Simulation summary

At the PET-OMat-S (machine-learned potential) level, tetragonal silica (SiO$_2$) in I4/m shows a unit cell volume of 232.5 Å³ and a number of atoms in the cell of 24.

According to PBE0, tetragonal Tl$_2$CdSnSe$_4$ in I$\bar{4}$2m has a unit cell volume (16 atoms) of 466.1 Å³ and a volume per atom of 29.13 Å³.

According to r2SCAN+U, monoclinic chromium tantalate (CrTaO$_4$) in P2$_1$/c has a unit cell volume (Z = 2) of 131.3 Å³.

According to MEAM (force field), rhombohedral PdCo$_3$ in R$\bar{3}$m has a unit cell volume (hexagonal axes) of 145.7 Å³, a number of formula units Z of 3 and a volume per atom of 12.14 Å³.

According to PBEsol, Ge2CSe6 in C222 has a unit cell volume of 528.9 Å³, a number of formula units Z of 2 and a volume per atom of 29.39 Å³.

At the PBEsol level, Ca2HgO3 in Immm shows a unit cell volume of 164.5 Å³ and a number of atoms in the cell of 12.

At the r2SCAN+rVV10 level, monoclinic calcium amidoborane (CaB$_2$N$_2$H$_{10}$) in C2 shows a unit cell volume (Z = 2) of 239.4 Å³.

According to r2SCAN, orthorhombic Cr$_3$AlB$_4$ in Pmmm has a unit cell volume (8 atoms) of 69.84 Å³.